{"formula": "PtGeTe", "sg": "Pmn21", "xc": "PET-MAD-S 1.6 (machine-learned potential)", "bulk modulus [GPa]": 107}
{"formula": "cubic CdSe(110) on InGaSb2(100) [zincblende (110)]", "xc": "HSE06", "remark": "not checked against measurements", "valence offset (film less substrate) [eV]": -1.50, "conduction offset (film less substrate) [eV]": -0.22}
{"formula": "(100)-oriented TaMnPt2 surface", "sg": "I4/mmm", "case": "5.8 Å slab", "xc": "PBEsol+DMFT", "largest lasting moment of a d shell in the paramagnet [μB]": 3.943, "largest instantaneous moment of a d shell [μB]": 4.026}
{"formula": "Ba3Cu2HgO6", "sg": "P4/mmm", "xc": "r2SCAN+U", "net magnetic moment [μB/atom]": 0.00}
{"formula": "Zn2OS", "sg": "I-42d", "case": "native sulfur interstitial", "xc": "r2SCAN with HSE06 band edges", "transition level above valence band (+2/+1) [eV]": 0.64, "transition level below conduction band (+2/+1) [eV]": 1.92, "transition level above valence band (+1/0) [eV]": 0.70, "transition level below conduction band (+1/0) [eV]": 1.85}
{"formula": "La6BiSb5", "sg": "C2/m", "xc": "r2SCAN+rVV10", "volume [Å³/atom]": 35.1}
{"formula": "boron monosulfide", "sg": "P63/mmc", "xc": "rev-vdW-DF2", "density [g/cm³]": 2.59, "energy above competing phases [meV/atom]": 11}
{"formula": "wolframite-type indium vanadate", "case": "indium-site rhenium, sublattice concentration 1/4", "xc": "sX-LDA", "theoretical gap between filled and empty levels [eV]": 0.983, "net spin moment of the cell [μB]": 4, "largest spin moment on one atom [μB]": 3.066}
{"formula": "Pd2Cu5Au2", "sg": "C2/m", "xc": "r²SCAN", "theoretical band gap [eV]": 0.00}
{"formula": "RaAuAmSe3", "sg": "Cmcm", "xc": "r2SCAN+rVV10", "electrons per atom (filled shells, Au 5d)": 9.6, "band centre from the Fermi level (filled shells, Au 5d) [eV]": -4.01, "electrons per atom (filled shells, Am 6d)": 2.1, "electrons per atom (filled shells, Am 5f)": 6.5, "band centre from the Fermi level (filled shells, Am 5f) [eV]": -0.75, "electrons per atom (filled shells, Se 4p)": 4.8}
{"formula": "C12H4F6", "sg": "C2/c", "xc": "r2SCAN+rVV10 shifted to the HSE06 gap", "refractive index at 589 nm (at 54° from a)": 1.57, "refractive index at 589 nm (along b)": 1.82, "refractive index at 589 nm (at 33° from c)": 2.01}
{"formula": "Ag2CdGeTe2Se2", "sg": "C2", "xc": "r2SCAN+rVV10 and r2SCAN", "mean electronic permittivity": 10.40}